Computed values

rhombohedral PbTiSb2 (space group R3m) (under uniaxial strain of -3.6% in the [0001] direction, other dimensions fixed) was studied in GGA-PBE, where its computed VBM–CBM gap equals 0.0 eV. In experiments on As2TeSe2 (amorphous), the optical gap is 1.01 eV (optical absorption edge). Within GW (G0W0 from r²SCAN), As2TeSe2 (space group Cmc21) (start: r²SCAN) is found to have a computed VBM–CBM gap of 1.9 eV. Within r²SCAN, trigonal Li2CoAl2Si (space group P-3m1) is found to have a computed VBM–CBM gap of 0.0 eV. Within HSE, orthorhombic NaCaAs (space group Pnma) is found to have a computed VBM–CBM gap of 1.8 eV.